Simulation summary

GGA-PBEsol run on YScZnIn in P42/mmc finished: unit cell volume (8 atoms) = 175.9 Å³
GGA-PBEsol run on ordered Sn0.5Si0.5O2 in Pmmm finished: unit cell volume (12 atoms) = 121.5 Å³, volume per atom = 10.12 Å³
GGA-PBEsol run on KNaMnH6 in P42/mmc finished: cell volume (Z = 2) = 227.3 Å³, volume per atom = 12.63 Å³
WC run on SrLa2TiO6 in R-3 finished: cell volume V (hexagonal axes) = 434.8 Å³, number of formula units Z = 3